- AlVO4 (aluminum vanadate) (P-1), antisite vanadium on the aluminum sublattice, site 2i at 0.25 0.8 0.09: r²SCAN with HSE06 band edges unpaired-spin count for q = +2 0.00, unpaired-spin count for q = +1 1, unpaired-spin count for q = 0 2, unpaired-spin count for q = -1 3
- HfS3 (hafnium trisulfide) (Cmcm), As(S) center, site 8g at 0.2 0.91 0.25: r²SCAN+rVV10 with HSE06 band edges unpaired-spin count for q = +3 0.00, unpaired-spin count for q = +2 1, unpaired-spin count for q = +1 0.00, unpaired-spin count for q = 0 1, unpaired-spin count for q = -1 0.00
- 2H-MoS2 (P63/mmc), I on S's site: r²SCAN+rVV10 with HSE06 band edges unpaired-spin count for q = +1 0.00, unpaired-spin count for q = 0 1, unpaired-spin count for q = -1 2
- Na3NdSc2Te6 (C2/m), Vac(Sc) center: r²SCAN+rVV10 with HSE06 band edges (remark: further charges may be stable) unpaired-spin count for q = +1 0.00, unpaired-spin count for q = -2 1, unpaired-spin count for q = -3 0.00
- cation-ordered rock-salt lithium orthoniobate, F(O) center, site 24g at 0.12 0.12 0.64: r²SCAN with HSE06 band edges unpaired-spin count for q = +1 0.00, unpaired-spin count for q = 0 1, unpaired-spin count for q = -1 0.00
- Na14Mg2Te9 (P-3), Al on Mg's site: r²SCAN+rVV10 with HSE06 band edges (remark: further charges may be stable) unpaired-spin count for q = +1 0.00, unpaired-spin count for q = 0 1
- YWN3 (P2_1/m), W(Y) center: r²SCAN with HSE06 band edges unpaired-spin count for q = +3 0.00, unpaired-spin count for q = +2 1, unpaired-spin count for q = 0 1
- ordered PbZr0.75Ti0.25O3 (P1), Ti(Zr) center, site 1a at 0.14 0.69 0.37: r²SCAN with HSE06 band edges unpaired-spin count for q = +1 1, unpaired-spin count for q = 0 0.00, unpaired-spin count for q = -1 1, unpaired-spin count for q = -2 2
- Ac3Si2S8I (C2/c), Zr(Ac) center, site 8f at 0.2 0.38 0.68: r²SCAN+rVV10 with HSE06 band edges unpaired-spin count for q = +1 0.00, unpaired-spin count for q = 0 1, unpaired-spin count for q = -1 2
- ordered ZnSn0.5Si0.5As2 (I-4), Vac(As) center: r²SCAN with HSE06 band edges (remark: further charges may be stable) unpaired-spin count for q = +1 0.00, unpaired-spin count for q = 0 1, unpaired-spin count for q = -1 0.00
- Ba2SiSe4 (P2_1/m), Vac(Se) center, site 4f at 0.01 0.51 0.28: r²SCAN+rVV10 with HSE06 band edges (remark: further charges may be stable) unpaired-spin count for q = +2 0.00, unpaired-spin count for q = +1 1, unpaired-spin count for q = 0 0.00
- Tb3WO6(BO3) (P63), interstitial W: r²SCAN with HSE06 band edges (remark: further charges may be stable) unpaired-spin count for q = +6 0.00, unpaired-spin count for q = +5 1, unpaired-spin count for q = +4 0.00, unpaired-spin count for q = +3 1, unpaired-spin count for q = +1 1
- Ba2MgMoO6 (Fm-3m), Li on Mg's site: r²SCAN with HSE06 band edges unpaired-spin count for q = +2 1, unpaired-spin count for q = +1 0.00, unpaired-spin count for q = -1 0.00
- Ti3Sn7O20 (Cmmm), interstitial H: r²SCAN with HSE06 band edges (remark: further charges may be stable) unpaired-spin count for q = +1 0.00, unpaired-spin count for q = 0 1
- LiGaSi2O6 clinopyroxene (C2/c), Vac(Ga) center: r²SCAN with HSE06 band edges (remark: The perfect crystal gains by a distortion that a defect or a carrier set off in another calculation, so it is probably unstable at 0 K, and these numbers are for the undistorted form) unpaired-spin count for q = +1 0.00, unpaired-spin count for q = -2 1, unpaired-spin count for q = -3 0.00
- Sc2SeS2 (Immm), Sc(i) center: r²SCAN with HSE06 band edges (remark: further charges may be stable) unpaired-spin count for q = +3 0.00, unpaired-spin count for q = +2 1, unpaired-spin count for q = +1 2
- In6WO12 (R-3), Eu on In's site: r²SCAN with HSE06 band edges unpaired-spin count for q = +1 5, unpaired-spin count for q = 0 6, unpaired-spin count for q = -1 7
- MgZn2(AsO4)2 (P21/c), Mg vacancy: r²SCAN with HSE06 band edges (remark: further charges may be stable) unpaired-spin count for q = +3 1, unpaired-spin count for q = -1 1, unpaired-spin count for q = -2 0.00
- SrSbS2F (P-1), F(S) center, site 2i at 0.22 0.96 0.19: r²SCAN+rVV10 with HSE06 band edges unpaired-spin count for q = +1 0.00, unpaired-spin count for q = 0 1, unpaired-spin count for q = -1 0.00
- K4BeP2 (R-3m), Be vacancy: r²SCAN+rVV10 with HSE06 band edges unpaired-spin count for q = +2 2, unpaired-spin count for q = +1 1, unpaired-spin count for q = 0 0.00
- Ca3AsN (Pnma), C(N) center: r²SCAN with HSE06 band edges unpaired-spin count for q = +1 2, unpaired-spin count for q = 0 1, unpaired-spin count for q = -1 0.00
- Ag2SiO3 (silver metasilicate) (P2_12_12_1), C(O) center, site 4a at 0.2 0.65 0.71: r²SCAN with HSE06 band edges unpaired-spin count for q = +2 0.00, unpaired-spin count for q = +1 1, unpaired-spin count for q = 0 2, unpaired-spin count for q = -1 1
- C8H6Cl2O4 (Pnma), F(O) center, site 4c at 0.36 0.25 0.57: r²SCAN+rVV10 with HSE06 band edges (remark: further charges may be stable) unpaired-spin count for q = 0 1
- Bi6SiTe10 (R-3m), Vac(Te) center, site 6c at 0 0 0.18: r²SCAN+rVV10 with HSE06 band edges (remark: further charges may be stable; By its imaginary polar vibration the perfect crystal would distort at 0 K, and these numbers are for the undistorted form) unpaired-spin count for q = +2 0.00, unpaired-spin count for q = +1 1, unpaired-spin count for q = 0 0.00, unpaired-spin count for q = -2 0.00
- La(CN2)Cl (P2_1/m), Zr(La) center: r²SCAN with HSE06 band edges unpaired-spin count for q = +1 0.00, unpaired-spin count for q = 0 1, unpaired-spin count for q = -1 0.00, unpaired-spin count for q = -3 0.00
- Ir2S3 (iridium(III) sulfide) (Pbcn), N(S) center, site 4c at 0 0.55 0.25: r²SCAN with HSE06 band edges unpaired-spin count for q = +1 0.00, unpaired-spin count for q = 0 1, unpaired-spin count for q = -1 0.00
- CaCl2-type platinum dioxide, Vac(Pt) center: r²SCAN with HSE06 band edges (remark: further charges may be stable) unpaired-spin count for q = 0 4, unpaired-spin count for q = -1 3, unpaired-spin count for q = -2 2, unpaired-spin count for q = -3 1
- leiteite (zinc metaarsenite), F(O) center, site 4e at 0.5 0.24 0.69: r²SCAN+rVV10 with HSE06 band edges unpaired-spin count for q = +1 0.00, unpaired-spin count for q = 0 1, unpaired-spin count for q = -1 0.00
- SrSnTeO6 (P312), Sr vacancy: r²SCAN with HSE06 band edges unpaired-spin count for q = -1 1, unpaired-spin count for q = -2 0.00
- chalcopyrite zinc germanium phosphide (I-42d), Sb(Ge) center: r²SCAN with HSE06 band edges unpaired-spin count for q = +1 0.00, unpaired-spin count for q = 0 1, unpaired-spin count for q = -1 0.00
- SrCa2Se3 (P-3m1), La(Ca) center: r²SCAN+rVV10 with HSE06 band edges unpaired-spin count for q = +1 0.00, unpaired-spin count for q = 0 1
- chalcopyrite silver aluminum sulfide (I-42d), P(S) center: r²SCAN with HSE06 band edges unpaired-spin count for q = +1 0.00, unpaired-spin count for q = 0 1, unpaired-spin count for q = -1 0.00